Calculated properties

Within HSE, Ga_Si at the NiSi(212)/Si(001) interface (1.69×10¹⁴/cm²) (remark: this method puts another site lower; an idealized interface; the same calculation in r2SCAN failed its lab check) is found to have a shift of the electron barrier (doped less clean) of 0.01 eV.

Within PBEsol with spin–orbit coupling, Hf₂ZrN₂ (space group R3̄m, #166) is found to have a plasma energy (a) of 2.6 eV and a plasma energy (c) of 3.5 eV.

Within PBEsol+DMFT, ScRhZn₄ (space group F4̄3m, #216) is found to have a largest lasting moment of a d shell in the paramagnet of 0.008 μB and a largest instantaneous moment of a d shell of 1.112 μB.

The (110) surface of ZnGeAsP (space group Cc) (ending in half a plane of As over Zn, As and Ge, from the bulk band edges) was studied in r²SCAN, where its surface ionization energy equals 4.56 eV.

Within HSE12s, Mg3Zn2Se2Te3 (space group Imm2) is found to have a calculated band gap of 2.66 eV.

ordered Ba₀.₅Ca₀.₅RuGe (space group P4mm, #99) was studied in r²SCAN (remark: metallic, and in good metals electrons carry most of the heat), where its bulk over shear modulus equals 1.48, its longitudinal sound speed equals 3.67 km/s, its transverse sound speed equals 2.19 km/s, its mean sound speed equals 2.42 km/s, its Debye temperature equals 252 K and its minimum lattice thermal conductivity equals 0.54 W/(m K).

Within HSE06 with spin–orbit coupling, hole transport in HgCrO₄ (space group Cmcm, #63) is found to have a highest power factor over relaxation time (with a coefficient of at least 100 microvolt per K, 300 K) of 11 ×10¹⁰ W/(m K² s).

Within r2SCAN+rVV10, B2 KCl (space group Pm-3m) is found to have an electron density of states mass of 0.40 m_e, an effective density of conduction states at 300 K of 6.3e+18 per cm³, a distance to the next conduction band of 1.05 eV, a hole mass of 1.5 m_e, a hole density of states mass of 4.8 m_e and an effective density of valence states at 300 K of 2.6e+20 per cm³.

RbNbOI4 (space group C2) was studied in HSE, where its calculated band gap equals 1.58 eV.

Within HSE, HfTa₂W₈ (space group C2/m, #12) (uniaxially strained by +0.75% along [001]) is found to have a calculated band gap of 0.00 eV.

orthorhombic YCuS₂(101)/spinel magnesium scandium sulfide (100) was studied in r2SCAN+rVV10, where its work of separation equals 1.05 J/m², its shortest distance across equals 2.18 Å and its interface dipole equals -0.623 eV.

Within r2SCAN+rVV10, C₈H₆Br₂CuN₂ (space group C2/m, #12) is found to have a hole mass (along b) of 3.1 m_e and a hole mass (along a) of 31 m_e.

LiSc₄Ge₄(120) (space group Pnma, #62) was studied in r²SCAN, where its surface energy equals 1.24 J/m2.

Within r2SCAN+U, CoSi(BO3)2 (space group R-3) is found to have a field gradient Vzz (B) of 2.91 ×10²¹ V/m², a field gradient's asymmetry (B) of 0.00, a quadrupole coupling size (B) of 2.86 MHz, a highest NQR line (B) of 1.43 MHz, a field gradient Vzz (O) of -8.83 ×10²¹ V/m² and a field gradient's asymmetry (O) of 0.71.

Within r2SCAN+rVV10, Cs₂AuF(210) (space group Pnma, #62) is found to have a surface energy of 0.24 J/m2.

Zr₂Rh₆B (space group Fm3̄m, #225) was studied in r²SCAN, where its states at the Fermi level per eV per atom of its element (Zr 4d) equals 0.14, its states at the Fermi level per eV per atom of its element (Rh 4d) equals 0.88 and its states at the Fermi level per eV per atom of its element (B 2p) equals 0.082.

RuAs₄ (space group P1̄, #2) was studied in r²SCAN, where its electron density of states mass equals 0.76 m_e, its effective density of conduction states at 300 K equals 1.7e+19 per cm³, its distance to the next conduction band equals 0.54 eV, its hole mass equals 0.66 m_e, its hole density of states mass equals 1.8 m_e and its effective density of valence states at 300 K equals 6e+19 per cm³.

beta-RuP4 (space group P-1) was studied in r²SCAN, where its elastic constant (C44) equals 144 GPa, its elastic constant (C55) equals 144 GPa, its elastic constant (C66) equals 140 GPa, its elastic constant (C14) equals -7.6 GPa, its elastic constant (C15) equals -1.3 GPa and its elastic constant (C16) equals -0.7 GPa.

ScTiP (space group P4/nmm) was studied in rVV10 (remark: doubtful: it includes the strain energy of another functional's geometry), where its formation energy equals -1.09 eV/atom.

Rb₃Ce₂YS₆ (space group C2/m, #12) was studied in r2SCAN+rVV10, where its formation energy equals -2.14 eV/atom.

Within r²SCAN, Ru₃Sn₂S₂ (space group R3̄m, #166) is found to have a states at the Fermi level per eV per atom of its element (Ru 4d) of 0.61, a states at the Fermi level per eV per atom of its element (Sn 5s) of 0.022, a states at the Fermi level per eV per atom of its element (Sn 5p) of 0.13 and a states at the Fermi level per eV per atom of its element (S 3p) of 0.17.

A Cu substitutional on Mg (Cu_Mg) in alpha-Mg₃As₂ was studied in r2SCAN with HSE06 band edges (remark: further charges may be stable), where its zero phonon line (electron capture at charge 0) equals 1.25 eV, its relaxation energy (electron capture at charge 0) equals 0.20 eV, its mean phonon energy (electron capture at charge 0) equals 32 meV, its lower bound on the Huang Rhys factor (electron capture at charge 0) equals 6.5, its classical barrier to nonradiative capture (electron capture at charge 0) equals 1.34 eV and its emission peak if radiative (electron capture at charge 0) equals 1.05 eV.

LaLuNi₂Si₄ (space group Amm2, #38) was studied in r²SCAN, where its electrons per atom (filled shells, La 5d) equals 2.5, its band centre from the Fermi level (filled shells, La 5d) equals -2.96 eV, its electrons per atom (filled shells, La 4f) equals 0.2, its band centre from the Fermi level (filled shells, La 4f) equals -1.99 eV, its electrons per atom (filled shells, Lu 5d) equals 2.3 and its band centre from the Fermi level (filled shells, Lu 5d) equals -3.15 eV.

Within r²SCAN, KHC₄O₄Cl₂ (space group P1, #1) is found to have a spontaneous polarisation of 4.7 μC/cm², a switching barrier upper bound of 0.9 meV/atom, a polar well depth upper bound of 0.9 meV/atom, an ideal switching field upper bound of 3.2 MV/cm and a non-polar reference's energy above the crystal of 0.9 meV/atom.

Li₆CrCl₈ (space group I4/mmm, #139) was studied in r2SCAN+U, where its other spins edge below the valence band top equals 2.75 eV and its other spins edge above the conduction band bottom equals 2.05 eV.

Within r2SCAN+rVV10 with HSE06 band edges, P63/mmc C(0001) on Fm-3m CrN(100) (remark: this method failed a lab check: a barrier's change between two metals on one substrate) is found to have an electron barrier of 0.44 eV and a hole barrier of 1.18 eV.

Within GGA-PBEsol, MgTe (space group R3m, #160) (remark: doubtful: two programs disagree under PBEsol) is found to have a lowest optical phonon at the zone centre (negative if imaginary) of 33.18 cm⁻¹.

Within r²SCAN, YMg₂Ga (space group P4/mmm, #123) is found to have a nearest neighbours (Mg–Mg) of 3.07 Å and a nearest neighbours (Y–Ga) of 3.07 Å.

Within r²SCAN, LaAuZn (space group P6₃/mmc, #194) is found to have a mean Bader basin volume (La) of 22.4 Å³, a mean Bader basin volume (Au) of 29.0 Å³ and a mean Bader basin volume (Zn) of 18.4 Å³.

Within r2SCAN+rVV10, ZnIn₂Se₂S₂ (space group P1, #1) (at 600 kelvin) is found to have a median free path (heat carriers) of 44 nm, a median speed (heat carriers) of 2.0 km/s and a median lifetime (heat carriers) of 19 ps.

An O-site vacancy (V_O) in ZnGa₂O₄ (space group Imma, #74) (Wyck. 8h, x/a = 0, y/b = 0.01, z/c = 0.24) was studied in r2SCAN with HSE06 band edges (remark: further charges may be stable), where its emission width at 300 K (hole capture at charge +1) equals 0.61 eV.

Within r2SCAN+rVV10, KYPdCl₆ (space group P312, #149) is found to have a hole mass (in the ab plane) of 15 m_e.